Calculations on intermetallic Re3Ga (I4/mmm, tetragonal) with r²SCAN yield a unit cell volume of 116.4 Å³, a number of formula units Z of 2 and a volume per atom of 14.56 Å³.
Calculations on titanium tin nitride (Ti5SnN6) (C2/m, monoclinic) with r²SCAN yield a cell volume V (24 atoms) of 241.5 Å³.
Calculations on CrVO4-type TlPO4 with r²SCAN+rVV10 yield a cell volume (Z = 4) of 308.9 Å³.
Calculations on intermetallic HfRh2Cu (Fm-3m, cubic) with HSE06 yield a cell volume (16 atoms) of 238.0 Å³ and a volume per atom of 14.88 Å³.
With r²SCAN, we obtain for InGe3N5 (Pm, monoclinic) a unit cell volume of 473.0 Å³, a number of atoms in the cell of 36 and a volume per atom of 13.14 Å³.
With PBE+U, we obtain for manganese tantalum oxide (MnTa2O6) (P42/mnm, tetragonal) a volume of the unit cell (Z = 2) of 219.6 Å³.
With PET-OMAD-S+D3(BJ) (machine-learned potential), we obtain for Li2RhInO4 (P-3m1) a volume of the unit cell of 97.95 Å³ and a number of formula units Z of 1.
With MACE-MPA-0 (machine-learned potential), we obtain for Mg3BeAs2O (P4/mmm) a conventional cell volume of 129.8 Å³ and a number of formula units Z of 1.
With r²SCAN, we obtain for intermetallic Ta2Ru2IrCo3 (C2/m, monoclinic) a volume of the unit cell (Z = 2) of 213.3 Å³.
Calculations on Li2CaMgAsPO8 (P3, trigonal) with PBEsol yield a cell volume (14 atoms) of 152.2 Å³ and a volume per atom of 10.87 Å³.
Calculations on CsKH2I4 (I422, tetragonal) with PBEsol yield a volume of the conventional unit cell of 601.8 Å³ and a number of formula units Z of 2.
With r²SCAN, we obtain for copper iron nitride (CuFe5N4) (Cmc21, orthorhombic) a unit-cell volume (80 atoms) of 883.2 Å³.
Calculations on MnGaBrCl4 (C2/m, monoclinic) with r²SCAN+U+rVV10 yield a unit cell volume of 792.1 Å³, a number of formula units Z of 4 and a volume per atom of 28.29 Å³.
Calculations on intermetallic Cu3Al (Pmmm, orthorhombic) with LAK yield a unit-cell volume (Z = 1) of 50.86 Å³.
Calculations on intermetallic Y2Pd6Sn (P-3m1, trigonal) with r²SCAN yield a unit cell volume (Z = 1) of 168.8 Å³.
Calculations on iron chromium oxide (Fe3Cr2O6) (P-1, triclinic) with r²SCAN+U yield a volume of the unit cell of 114.4 Å³, a number of formula units Z of 1 and a volume per atom of 10.40 Å³.
Calculations on cobalt tungsten phosphide (CoWP) (Pnma, orthorhombic) with PET-MAD-S 1.6 (machine-learned potential) yield a cell volume of 144.4 Å³, a number of atoms in the cell of 12 and a volume per atom of 12.04 Å³.
Calculations on tungsten titanium germanide (WTiGe2) (Pmm2, orthorhombic) with r²SCAN yield a unit cell volume of 62.66 Å³, a number of formula units Z of 1 and a volume per atom of 15.66 Å³.
With r²SCAN, we obtain for lithium iron aluminum oxide (LiFeAl2O6) (C2/m, monoclinic) (remark: not the ground state) a cell volume of 200.4 Å³ and a number of atoms in the cell of 20.
With PBE, we obtain for CaCd2As2 (P-3m1) a conventional cell volume of 124.2 Å³ and a number of formula units Z of 1.
With r²SCAN, we obtain for lutetium iron phosphide (LuFe4P2) (P42/mnm, tetragonal) a cell volume (14 atoms) of 188.7 Å³ and a volume per atom of 13.48 Å³.
Calculations on strontium mercury iodide (Sr2HgI4) (R-3m, rhombohedral) with r²SCAN+rVV10 yield a cell volume (hexagonal axes) of 945.8 Å³ and a number of formula units Z of 3.
Calculations on hafnium titanium cobalt germanide (HfTiCo2Ge4) (P4mm, tetragonal) with MACE-MPA-0 (machine-learned potential) yield a cell volume V of 122.6 Å³, a number of formula units Z of 1 and a volume per atom of 15.33 Å³.
With PET-OMat-S (machine-learned potential), we obtain for copper cadmium tin selenide (Cu2CdSnSe4) (Fmm2, orthorhombic) a unit cell volume (32 atoms) of 810.6 Å³.
With r²SCAN, we obtain for CaGa2P2O7 (R32, rhombohedral) a unit cell volume (hexagonal axes, 36 atoms) of 529.9 Å³.
With r²SCAN, we obtain for intermetallic YPt2Pb (P63/mmc, hexagonal) a conventional cell volume (8 atoms) of 168.4 Å³.
With PBEsol, we obtain for magnesium cadmium telluride (MgCdTe2) (R3m, rhombohedral) a volume of the unit cell (hexagonal axes) of 405.6 Å³, a number of atoms in the cell of 12 and a volume per atom of 33.80 Å³.
Calculations on intermetallic TiAuZn4 (P6/mmm, hexagonal) with rMS-RPBEl yield a unit cell volume of 91.03 Å³ and a number of atoms in the cell of 6.
Calculations on barium gold aluminum germanide (BaAu4Al8Ge) (P4mm, tetragonal) with r²SCAN yield a unit cell volume of 273.7 Å³ and a number of formula units Z of 1.
Calculations on Cs2ZrBr4Cl2 (C2/m) with r²SCAN+rVV10 yield a cell volume of 596.0 Å³ and a number of formula units Z of 2.
Calculations on layered LiTiO2 (R-3m) with PBEsol yield a volume of the conventional unit cell (hexagonal axes, 12 atoms) of 106.1 Å³.
Calculations on rock-salt ScN (Fm-3m, cubic) with vdW-DF2 yield a unit cell volume (8 atoms) of 96.70 Å³.